According to HSE06, KCaSiS3 (space group C2/m, monoclinic) has a total magnetic moment of 0.00 μB/formula unit. At the r2SCAN+U level, NaGdTiGeO6 (space group P21, monoclinic) shows a net magnetic moment per formula unit of 0.00 μB. According to r2SCAN, MnCo2ZnF8 (space group Pm, monoclinic) (remark: another spin order may be lower) has a magnetic moment of 11.00 μB/formula unit. At the r2SCAN level, W2Ni3P (space group P63/mmc, hexagonal) (remark: the magnetic order is undecided) shows a total spin moment of 1.21 μB per formula unit. At the PBEsol level, MgMnTe4 (space group P21/c, monoclinic) (remark: other calculations of this phase find no net moment) shows a magnetic moment of 1.05 μB/formula unit. According to r2SCAN, Cs2UI6 (space group Fm-3m, cubic) (remark: other calculations of this phase find no net moment) has a total spin moment of 2.00 μB/formula unit. At the HSE06 level, Ca2Mn3O8 (space group R-3m, rhombohedral) (remark: the magnetic order is undecided) shows a net magnetic moment of 9.00 μB/formula unit. At the r2SCAN level, Sr3ZnSi2O8 (space group C2/c, monoclinic) shows a net magnetic moment of 0.00 μB/formula unit. According to r2SCAN, HfCuAl (space group Amm2, orthorhombic) has a magnetic moment of 0.88 μB per formula unit. At the r2SCANh level, Nowotny–Juza lithium zinc phosphide shows a total magnetic moment per formula unit of 0.00 μB. According to vdW-DF-cx, Mn5Si2Al (space group I4/mmm, tetragonal) (remark: another spin order may be lower) has a net magnetic moment per formula unit of 4.80 μB. According to HSE06, Fe6PtPdNi2 (space group P4mm, tetragonal) (remark: another spin order may be lower) has a net moment per formula unit of 21.23 μB.